Calculated properties

crystal	space group	functional	ΔV_vac across the monolayer [eV]	M_tot (monolayer) [μB per formula unit]	monolayer thickness t (top to bottom atomic plane) [Å]	single-layer strain on separation from the parent crystal [%]	interlayer spacing in the crystal [Å]	shortest interlayer contact distance d_min [Å]
Mn3Br7Cl	P3m1	r2SCAN+U+rVV10	0.04	13	3.11	0.0	6.10	3.72